At the r2SCAN shifted to the HSE06 gap level, SrCuScTeS2 (Cmcm) shows a calculated absorption onset relative to the band gap of 1.06 eV, a lowest photon energy with direct absorption coefficient α$_{dir}$ ≥ 10 μm⁻¹ of 2.52 eV, an optical absorption coefficient for vertical transitions at a wavelength of 589 nm of 2.4 per μm and an ideal solar cell efficiency for a 0.5 μm thick absorber with direct absorption only of 17.7 %.
At the r2SCAN+rVV10 shifted to the HSE06 gap level, CsKSe$_{3}$Ti (C2/m) shows a calculated absorption onset relative to the band gap of 0.11 eV, a lowest photon energy with direct absorption coefficient α$_{dir}$ ≥ 10 μm⁻¹ of 3.08 eV, an optical absorption coefficient for vertical transitions at a wavelength of 589 nm of 0.094 per μm and an ideal solar cell efficiency for a 0.5 μm thick absorber with direct absorption only of 17.5 %.